First-principles data

[DFT (LDA)] Cu1 Mg1 Zn2 in I-4m2: density of states within about 0.2 eV of the Fermi energy = 0.236 states/eV per atom, average vF = 11.44 10⁵ m/s